First-principles data

When Cd2 O1 S1 (space group I-42d, #122) is calculated with r²SCAN, the in-plane (ab) electron effective mass is 0.13 m_0 and the electron m* (∥ c) is 0.11 m_0.